Calculated properties

When Sr₄CaAu₅ (P4/mmm) is calculated with r²SCAN, the unscreened free-carrier plasma energy ħω_p is 5.66 eV, the lowest of the three principal unscreened plasma energies is 5.60 eV, the lowest bulk plasmon energy is 10.19 eV, the localized surface plasmon resonance quality factor −ε1/ε2 at 633 nm is 0.93, the solar-weighted absorptance of an optically thick sample is 36 % and the fraction of daylight transmitted by a 10-nm-thick film is 66 %.
We ran SevenNet-l3i5 (machine-learned potential) on the (001) surface of Pt2Ni (I41/amd) (5.7 Å film) and found that its surface energy per unit area is 1.9 J/m^2.
When LiCo₂S₄ (Fd3̄m) is calculated with r²SCAN, the total magnetic moment per atom is 0.0 μB per atom.
We ran r2SCAN with HSE06 band edges on a fluorine substitutional on oxygen in cubic perovskite SrSiO₃ (in the growth that favours it most) (remark: further charges may be stable) and found that its formation energy with the Fermi level at midgap is -0.06 eV.